DFT results

DFT-r2SCAN gives a Cd_Ge center in tetragonal MoGe₂ (1 in every 18 substituted) a lattice constant a of 3.324 Å, a lattice constant c of 8.297 Å, a mean distance from the doped site to its 10 nearest neighbours of 2.786 Å and a change in volume per atom of 1.555 %.